## V4Pd5Pt3 (space group C2, no. 5), (001)-plane biaxial strain: +1.5%
LDA results
computed bandgap energy: 0.00 eV

## CsNaThI6 (space group P-31c, no. 163)
r²SCAN+rVV10 results
computed bandgap energy: 3.63 eV